LuPtAl (space group P-62m, No. 189) by anisotropic Eliashberg theory in r2SCAN -> r2SCAN superconducting critical temperature from the anisotropic Eliashberg equations 0.3 K